Calculated properties

MnPSe₃ bilayer by r²SCAN+rVV10 => normal stiffness 45.2 GPa/nm, shear stiffness 14.0 GPa/nm, gap between the layers' outermost nuclei 3.31 Å
HfSe₂ bilayer by r²SCAN+rVV10 => normal stiffness 58.1 GPa/nm, shear stiffness 17.1 GPa/nm, gap between the layers' outermost nuclei 3.11 Å
NiC₂N₂S₂ bilayer by r²SCAN+rVV10 (remark: this method failed a lab check: normal stiffness) => normal stiffness 48.6 GPa/nm